formula, space group, theory, remark, result
VAl, Cmmm, PET-OMAD-S (machine-learned potential), doubtful: it relaxed to a cell whose proportions differ from the given one's by over 8%, cell volume (Z = 2) 55.34 Å³; volume per atom 13.83 Å³
Al₅B₂P₂N₅, R3m, PBEsol, -, "cell volume (hexagonal axes, 42 atoms) 462.0 Å³"